{"formula": "Mg14CoZn", "sg": "Amm2", "xc": "r2SCAN", "elastic constant (C11) [GPa]": 81.1, "elastic constant (C12) [GPa]": 24.2, "elastic constant (C13) [GPa]": 23.3, "elastic constant (C22) [GPa]": 70.0, "elastic constant (C23) [GPa]": 32.8, "elastic constant (C33) [GPa]": 69.9}
{"formula": "IrSbS", "sg": "Pca2_1", "xc": "r2SCAN", "elastic constant (C44) [GPa]": 84.3, "elastic constant (C55) [GPa]": 79.8, "elastic constant (C66) [GPa]": 84.9}